Computed values

formula & symmetry & theory & result \\
\hline
orthorhombic caesium lead bromide & - & B3LYP & cell volume V 867.0 Å³; number of formula units Z 4 \\
Y3Sc3AsS5 & Cm & PBEsol & unit cell volume (Z = 2) 462.4 Å³ \\